Within r2SCAN+rVV10, Tl4CeSe4 (space group C2/m, monoclinic) is found to have an atomic volume of 30.3 Å³/atom.
Within HSE06+SOC, CB electrons in Si2Te3S (space group Cm, monoclinic) is found to have a max. power factor/τ (T = 300 K) of 3.2 ×10¹⁰ W/(m K² s), a max. power factor/τ (T = 600 K) of 9.0 ×10¹⁰ W/(m K² s) and a max. power factor/τ (T = 900 K) of 17 ×10¹⁰ W/(m K² s).
Within r2SCAN, Sr2Ag2Zn3 (space group C2/m, monoclinic) is found to have an unscreened intraband plasma energy of 4.61 eV, a smallest principal Drude plasma energy ħω_p of 2.92 eV, an energy of the lowest plasmon mode of 8.74 eV, a −ε1/ε2 at 633 nm of 1.2, a total solar absorptance of an opaque surface of 29 % and a luminous transmittance of a 10 nm thick film of 42 %.
In the lab, TaV2 (Fd-3m) shows a bulk modulus of 194 GPa (C15, 298 K). C15 TaV2 was studied in PBEsol, where its bulk modulus B0 equals 212 GPa.
Within r2SCAN+SOC, Na2In2TeS3 (space group C2, monoclinic) is found to have a r2SCAN Eg w/ SOC of 2.25 eV.
ScRu4Sn3 (space group I4/mmm) was studied in r2SCAN, where its abs. cross section per particle volume (small sphere in water, 400–700 nm) equals 11 μm²/μm³ and its abs. cross section per particle volume (small sphere in water, 700–1350 nm) equals 4.5 μm²/μm³.
Within PBEsol, CaPdAs2 (space group Cmcm, orthorhombic) is found to have a wavenumber of the lowest-lying optical phonon at the Brillouin zone centre (negative if imaginary) of 49.02 cm-1.
K6S2Se (space group I4/mmm, tetragonal) was studied in r2SCAN, where its conduction-band effective mass equals 0.36 mₑ.